Q: What does r²SCAN give for hexagonal Na3Sb (P63/mmc)?
A: The atomization energy per atom is 2.02 eV/atom.

Q: What does r2SCAN+rVV10 give for TlGaTe2 (thallium gallium telluride) (I4/mcm)?
A: The atomization energy per atom is 3.04 eV/atom.